As2 Cu1 La1 (#139) was studied in r2SCAN meta-GGA, where its worst-axis resistivity scaling figure of merit ρ0 × λ equals 439 ×10⁻¹⁶ Ω m².